Simulation summary

[r2SCAN] Hf2TiSiO8 (P2/m): minimum distance from Hf to its nearest neighbors = 2.021 Å, maximum first-shell Hf–neighbour separation r_max = 2.108 Å